With r2SCAN+rVV10, we obtain for PtTi2Se6 [C2/m] a mean net atomic charge of Pt from Bader analysis of 0.17 e, a mean net atomic charge of Ti from Bader analysis of 1.73 e and a mean net atomic charge of Se from Bader analysis of -0.60 e.
With r²SCAN, we obtain for the La$_3$FeAl$_3$Ge$_2$ (11-20) surface [P-62m] (Al termination above 2 La) a work function of 2.29 eV.
Calculations on pyrochlore Lu2Ge2O7 [Fd-3m] with r²SCAN yield a hull distance of 0.0 meV atom⁻¹, a cohesive energy (E$_{coh}$) of 6.14 eV/atom and a density ρ of 8.53 g/cm3.
Calculations on Fe3Al2Si4 [Cmcm] with vdW-DF-cx yield a spin moment of iron of 0.00 μB.
With r2SCAN+rVV10, we obtain for InGaAs$_2$(001) [zincblende (100)] on top of cadmium tin phosphide (100), lattice match 3 a shortest interatomic distance across the interface of 2.35 Å.
With r²SCAN, we obtain for the (011) surface of GaSi3C3N [Amm2] (remark: may be polar) a surface formation energy of 3.18 J m-2.
With r²SCAN, we obtain for Au$_4$Sn$_3$Sb [I4/mmm] an atomic volume of 23.1 A^3/atom.
Calculations on Rb2K2BeP2 [R-3m] with SCAN yield a hole effective mass (harmonic mean over directions) of 1.975 m₀.
With r²SCAN, we obtain for LaO(O3) [Pcca] a density ρ of 4.71 g/cm3, an E$_{hull}$ (compound itself excluded from the hull) of 152 meV atom⁻¹ and a cohesive energy (E$_{coh}$) of 4.80 eV/atom.
With r²SCAN, we obtain for Ag$_2$ZnIn$_2$S$_5$ [Cm] a CBM effective mass of 0.16 m₀.
With r²SCAN, we obtain for Mn$_4$Co$_3$Ni [I4/mmm] a Mn magnetic moment of 3.23 μB and a Ni magnetic moment of 0.88 μB.
Calculations on Ag$_2$HgGeTe$_3$Se [Cm] with r²SCAN yield an E$_g$ (r2SCAN, no SOC) of 0.18 eV.